Crystal; Space group; Functional; Remark; Result
VPt2Al3; P-3m1, #164; r2SCAN; -; "unit cell volume 645.1 Å³; number of formula units Z 7"
LaMg2AuGe; I4mm; r2SCAN; -; "unit cell volume (Z = 2) 226.8 Å³; volume per atom 22.68 Å³"
PrB6; Pm-3m, #221; HSE06; -; "unit cell volume 70.49 Å³; number of formula units Z 1"
PdTl2Br2Cl4; I4/mmm, #139; PBEsol; -; "unit cell volume 471.0 Å³; number of atoms in the cell 18; volume per atom 26.17 Å³"
Mg2Ge3; C2/m, #12; PET-OMat-S (machine-learned potential); doubtful: it relaxed to a cell whose proportions differ from the given one's by over 8%; unit cell volume (Z = 2) 196.2 Å³
ordered Na0.5Li0.5NbO3; R3, #146; PBE; -; "unit cell volume (hexagonal axes, 30 atoms) 354.1 Å³; volume per atom 11.80 Å³"
Mg2PtAl; P63/mmc, #194; PBEsol; -; unit cell volume (8 atoms) 140.6 Å³
PtGaAl; F-43m, #216; PBE; -; "unit cell volume 212.8 Å³; number of atoms in the cell 12"
SiBr3; C2/m, #12; r2SCAN+D3(BJ); -; "unit cell volume 536.6 Å³; number of formula units Z 4"
MnVF8; C2/m; r2SCAN+U+rVV10; -; "unit cell volume 235.0 Å³; number of formula units Z 2; volume per atom 11.75 Å³"
Ru3Rh; Pm-3m, #221; r2SCAN; -; unit cell volume (Z = 1) 54.28 Å³
Rb2KIrCl6; I4/m; rMS-RPBEl; -; "unit cell volume 650.9 Å³; number of formula units Z 2"
Ba3Al2Ge2; Immm, #71; HSE06; -; "unit cell volume (14 atoms) 449.0 Å³; volume per atom 32.07 Å³"
Ag5CoSn2; Pmm2; vdW-DF; -; unit cell volume (8 atoms) 157.9 Å³
NaLiMnO3; C2/m, #12; r2SCAN+U; -; "unit cell volume (24 atoms) 223.2 Å³; volume per atom 9.300 Å³"
Ga2Al3P3Sb2; Imm2; HSE06; -; "unit cell volume 472.4 Å³; number of formula units Z 2"